{"formula": "Ag2Cr2AsS6", "sg": "C2/m", "xc": "r2SCAN meta-GGA", "number of electrons in occupied 4p states per As atom": 2.6, "number of electrons in occupied 3p states per S atom": 4.6, "normalized first moment of the occupied S 3p projected density of states about the VBM [eV]": -3.28}
{"formula": "C12H9BrClN3O3", "sg": "Cc", "xc": "r2SCAN+rVV10", "number of electrons in occupied 2p states per N atom": 2.9, "normalized first moment of the occupied N 2p projected density of states about the VBM [eV]": -5.41, "number of electrons in occupied 4p states per Br atom": 4.9, "normalized first moment of the occupied Br 4p projected density of states about the VBM [eV]": -2.86, "number of electrons in occupied 3p states per Cl atom": 5.0, "normalized first moment of the occupied Cl 3p projected density of states about the VBM [eV]": -2.64}